First-principles data

crystal	space group	theory	cell volume (30 atoms) [Å³]	volume per atom [Å³]
C₇H₃ClN₂O₂	#2	r2SCAN+D3(BJ)	365.2	12.18